Simulation summary

compound & space group & functional & result \\
\hline
monoclinic LaBeB$_3$O$_7$ & Pc & r2SCAN, quasi-harmonic to first order, at constant pressure, with the electrons' part, if any & heat capacity at constant pressure at 300 K by r2SCAN 160 J/(mol K) \\
tetragonal Ti$_5$Pd$_2$ & I4/mmm & PBEsol+DMFT & electronic heat capacity coefficient γ 27.979 mJ/(mol K²) \\
Ca8La & I4/mmm & r2SCAN & energy above hull 28 meV/atom; cohesive energy 2.26 eV/atom; states at Fermi level 0.88 per eV per atom; unenhanced Sommerfeld coefficient 18.63 mJ/(mol K²); density 1.98 g/cm³ \\
ZnGa4 & I4/mmm & a learned potential, harmonic, at constant volume, without any electrons' part, on a structure that the potential relaxed and DFT didn't & harmonic heat capacity at 298 K by a learned potential 121.5 J/(mol K) \\
cubic BaLa$_2$O$_4$ & Fd$\bar{3}$m & r2SCAN+rVV10, quasi-harmonic to first order, at constant pressure, with the electrons' part, if any & heat capacity at constant pressure at 300 K by r2SCAN 155.4 J/(mol K) \\
LaBiSe3 & P21/m & r2SCAN+rVV10 & vibrational entropy (50 K) 36.0 J/(mol K); vibrational entropy (100 K) 92.5 J/(mol K); vibrational entropy (200 K) 169.0 J/(mol K); vibrational entropy (298 K) 217.0 J/(mol K); vibrational entropy (600 K) 303.0 J/(mol K); vibrational entropy (1000 K) 366.5 J/(mol K) \\
rhombohedral YbTcO$_3$ & R3c & r2SCAN & energy above hull 104 meV/atom; cohesive energy 5.80 eV/atom; states at Fermi level 0.33 per eV per atom; unenhanced Sommerfeld coefficient 3.85 mJ/(mol K²); density 8.82 g/cm³; formation energy with spin-orbit coupling -2.444 eV/atom \\
orthorhombic Mg$_2$Pd$_2$H & Cmce & r2SCAN, harmonic & ratio of the lowest phonon gap's upper edge to its lower (1 if there is no gap) by r2SCAN 1.1; zero-point energy by r2SCAN 58.2 meV per atom; vibrational entropy at 298 K by r2SCAN 137.5 J/(mol K) \\
Li2RhGa & F-43m & r2SCAN & energy above hull 0.0 meV/atom; cohesive energy 3.35 eV/atom; states at Fermi level 0.31 per eV per atom; unenhanced Sommerfeld coefficient 2.92 mJ/(mol K²); density 5.91 g/cm³ \\
tetragonal CaLuS$_2$ & P4/mmm & PBEsol & entropy at 298.15 K 117.32 J/(mol K) \\
monoclinic La$_2$AlN$_3$ & C2/c & r2SCAN & vibrational entropy (50 K) 11.4 J/(mol K); vibrational entropy (100 K) 38.4 J/(mol K); vibrational entropy (200 K) 91.2 J/(mol K); vibrational entropy (298 K) 134.4 J/(mol K); vibrational entropy (600 K) 226.2 J/(mol K); vibrational entropy (1000 K) 299.4 J/(mol K) \\
orthorhombic FeRhIr$_4$ & Amm2 & PBEsol+DMFT & electronic heat capacity coefficient γ 34.146 mJ/(mol K²) \\